DFT results

compound  space group  system  functional  remark  result
Ga7AlAs8  F-43m  O(As), 16e site (0.38, 0.38, 0.38)  r2SCAN with HSE06 band edges  -  zero-phonon transition energy for electron capture by the q = +1 defect 0.80 eV; Franck–Condon shift for electron capture at charge +1 0.31 eV; avg. phonon energy (e⁻ capture at q = +1) 18 meV; lower bound on the Huang–Rhys factor S for electron capture in charge state +1 17.4; classical electron capture barrier for charge state +1 0.20 eV; peak photon energy emitted if electron capture by the +1 charge state is radiative 0.49 eV
KPO3  P21/c  C(O), 4e site (0.16, 0.04, 0.14)  r2SCAN with HSE06 band edges  -  zero-phonon transition energy for electron capture by the q = 0 defect 3.89 eV; Franck–Condon shift for electron capture at charge 0 1.97 eV; avg. phonon energy (e⁻ capture at q = 0) 68 meV; lower bound on the Huang–Rhys factor S for electron capture in charge state 0 29.1; classical electron capture barrier for charge state 0 0.47 eV; peak photon energy emitted if electron capture by the 0 charge state is radiative 1.92 eV
Sr2MgMoO6  I4/m  La(Sr)  r2SCAN with HSE06 band edges  further charges may be stable; Its formation energy is below zero at every Fermi level, so either the crystal takes up this defect in bulk, or a competing phase that would limit it isn't listed  E_ZPL (hole capture, initial charge 0) 3.02 eV; relaxation energy for hole capture in charge state 0 0.75 eV; mean phonon energy ħω for hole capture at q = 0 76 meV; lower limit of the Huang-Rhys parameter for hole capture at q = 0 9.9; ΔE_b (classical, nonradiative hole capture, q = 0) 1.72 eV; emission peak energy for radiative hole capture in charge state 0 2.27 eV
Mg2CdZnS4  I-42m  Ce(Cd)  r2SCAN with HSE06 band edges  further charges may be stable  zero-phonon transition energy for electron capture by the q = +2 defect 3.27 eV; Franck–Condon shift for electron capture at charge +2 0.31 eV; avg. phonon energy (e⁻ capture at q = +2) 38 meV; lower bound on the Huang–Rhys factor S for electron capture in charge state +2 8.1; classical electron capture barrier for charge state +2 7.05 eV; peak photon energy emitted if electron capture by the +2 charge state is radiative 2.96 eV